Calculated properties

r2SCAN with spin–orbit coupling predicts that holes in Sc₄GeTe₄ [C2/m, No. 12] (remark: The undoped crystal's own electrons and holes change the coefficient by 10 μV/K or more up to 10²⁰ per cm³ at 300 K, up to 10²⁰ at 600 K and up to 10²⁰ at 900 K, and the second set's often at heavier doping and lower temperature too. Those values, of which some even have their sign reversed, hang on the overlap, and on giving electrons and holes the same relaxation time. r2SCAN can close a real gap. HSE06 gives these bands no gap) has a highest power factor over relaxation time (300 K) of 1.4 ×10¹⁰ W/(m K² s), a highest power factor over relaxation time (600 K) of 4.7 ×10¹⁰ W/(m K² s) and a highest power factor over relaxation time (900 K) of 7.6 ×10¹⁰ W/(m K² s).
r2SCAN+rVV10 predicts that Cu3ZnTe4 [I-42m] has a shear modulus of 9 GPa and a Young's modulus of 26 GPa.
r2SCAN+rVV10 shifted to the HSE06 gap predicts that Ba₁₃Sn₈Si₆P₂₂ [I-42m, No. 121] has a refractive index at long wavelengths of 3.13, an electronic permittivity of 9.78, a refractive index at 589 nm of 3.83, a birefringence at long wavelengths of 0.086, a birefringence at 589 nm of 0.158 and an onset of direct absorption at 1 per μm of 1.68 eV.
DFT-r2SCAN gives BaAlPaO₅ [C2/c, No. 15] an energy above hull of 63 meV/atom, a cohesive energy of 6.80 eV/atom, a density of 6.08 g/cm³ and a formation energy with spin-orbit coupling of -3.541 eV/atom.